Calculated properties

Compound, Space group, Functional, Result
Ta3W, Cmmm, r²SCAN, interband ε2 at 3 eV 17; interband ε2 at 5 eV 14
tetragonal HoRu₂Si₂, I4/mmm, r²SCAN, interband ε2 at 0.5 eV 37; interband ε2 at 0.75 eV 31; interband ε2 at 1 eV 20; interband ε2 at 1.25 eV 15; interband ε2 at 1.5 eV 9.5; interband ε2 at 2 eV 15